Q: What does PBEsol give for BaCaBiTaO6 (Cm)?
A: The lowest zone-center optical phonon frequency (negative if imaginary) is -58.50 cm-1, the average electronic part of the relative permittivity is 5.582 and the static refractive index n(0) averaged over directions is 2.362.

Task: estimate the r2SCAN result for Sr6HfO8 (Fm-3m).
Answer: lowest zone-center optical phonon frequency (negative if imaginary) 70.37 cm-1, average κL at 300 K 5.016 W/(m·K) and direction-averaged lattice contribution to the thermal conductivity at 300 K with every element isotopically pure 5.029 W/(m·K)

Q: What does r2SCAN give for Pb7S2Se2Te3 (C2/m)?
A: The lowest zone-center optical phonon frequency (negative if imaginary) is -29.99 cm-1.

Q: What does HISS give for CaZr2Ni2 (I4/mmm)?
A: The lowest zone-center optical phonon frequency (negative if imaginary) is 122.9 cm-1.

Q: What does PET-OMAD-S+D3(BJ) (machine-learned potential) give for gamma-gallium selenide (+1.5% shear strain between [11-20] and [1-100])?
A: The lowest zone-center optical phonon frequency (negative if imaginary) is 49.32 cm-1.

Q: What does EAM (force field) give for MoNi5 (Cmmm) (at 2 GPa)?
A: The lowest zone-center optical phonon frequency (negative if imaginary) is 169.0 cm-1.

Task: estimate the r2SCAN result for CdGa4P4Se (R3m).
Answer: lowest zone-center optical phonon frequency (negative if imaginary) 37.36 cm-1 and κL (⊥ c, 300 K) 19.48 W/(m·K)

Task: estimate the PBEsol result for InAlO3 (R3m) (at 3 GPa).
Answer: lowest zone-center optical phonon frequency (negative if imaginary) 182.5 cm-1, average κL at 300 K 31.83 W/(m·K), κL (⊥ c, 300 K) 34.19 W/(m·K), lattice thermal conductivity parallel to c (300 K) 27.12 W/(m·K) and direction-averaged lattice contribution to the thermal conductivity at 300 K with every element isotopically pure 31.89 W/(m·K)

Task: estimate the r2SCAN result for HfFeNiSi2 (I-4m2, No. 119) (-2.4% uniaxial strain along [001]).
Answer: lowest zone-center optical phonon frequency (negative if imaginary) 136.6 cm-1

Task: estimate the r2SCAN result for 4H hexagonal silver (-2.4% uniaxial strain along [11-20]).
Answer: lowest zone-center optical phonon frequency (negative if imaginary) 45.84 cm-1

Q: What does r2SCAN give for BeCd4S5 (I-4, No. 82) (at 2 GPa)?
A: The lowest zone-center optical phonon frequency (negative if imaginary) is 61.31 cm-1, the average electronic part of the relative permittivity is 5.456, the static refractive index n(0) averaged over directions is 2.336 and the extraordinary minus ordinary refractive index is 0.010.

Task: estimate the PBEsol result for Fe7Pd (Im-3m, No. 229).
Answer: lowest zone-center optical phonon frequency (negative if imaginary) 124.4 cm-1